Computed values

[r²SCAN+rVV10] Fr₂P₂Si (Ibam): volume of the unit cell = 678.8 Å³, number of atoms in the cell = 20, volume per atom = 33.94 Å³
[PBEsol] Mo₂NbRu₃ (P6̄m2): volume of the unit cell (Z = 1) = 87.87 Å³, volume per atom = 14.65 Å³
[PBE] Co₂Fe₃Ti (Cmmm) (remark: doubtful): volume of the unit cell = 143.8 Å³, number of formula units Z = 2
[PET-OMat-S+D3(BJ) (machine-learned potential)] AsGaSSe₃ (P1): volume of the unit cell (Z = 1) = 148.8 Å³, volume per atom = 24.80 Å³
[AM05] PdAu5 (Cmmm): volume of the unit cell = 200.6 Å³, number of formula units Z = 2, volume per atom = 16.71 Å³
[r²SCAN] CsNa₂P (Fm3̄m): volume of the unit cell = 434.7 Å³, number of atoms in the cell = 16
[PET-OMAD-S (machine-learned potential)] C₂GaMo₂Ti (P6₃/mmc): volume of the unit cell (12 atoms) = 141.7 Å³, volume per atom = 11.81 Å³
[SevenNet-l3i5 (machine-learned potential)] Nd2BiO2 (I4/mmm): volume of the unit cell (Z = 2) = 228.6 Å³
[HISS] Na₃S₄Ta (I4̄2m): volume of the unit cell (16 atoms) = 451.4 Å³, volume per atom = 28.21 Å³
[PET-OMat-S (machine-learned potential)] Cu2Mn3VO8 (R-3m): volume of the unit cell (hexagonal axes) = 461.1 Å³, number of formula units Z = 3
[WC] AlGaK₄Li₂P₄ (I222): volume of the unit cell = 547.7 Å³, number of atoms in the cell = 24
[r²SCAN] WPd2Cd (R-3m): volume of the unit cell (hexagonal axes) = 192.6 Å³, number of atoms in the cell = 12